Computed values

Formula	Space group	System	Method	Result
hexagonal GaP	-	+0.75% biaxial strain in the (10-10) plane	GFN1-xTB (tight binding)	strain energy Es 1.110 meV atom⁻¹; average in-plane stress (tensile positive) 1.048 GPa
tetragonal TiRhIrGe	I-4m2, tetragonal	-	DFT-r2SCAN	ε′(633 nm) 17; dielectric loss factor ε″ at 633 nm wavelength 25
monoclinic AsSeCl	C2/m, monoclinic	-	HSE12	theoretical energy gap 1.8 eV
hexagonal SnSeS	P63mc, hexagonal	-	r2SCAN+rVV10	average second-order on-site IFC of Sn atoms 170 N/m; average second-order on-site IFC of Se atoms 114 N/m; average second-order on-site IFC of S atoms 109 N/m